Simulation summary

r²SCAN+SOC gives Ru4PtGa5 (P4/mmm) a unit cell volume of 137.0 Å³ and a number of atoms in the cell of 10.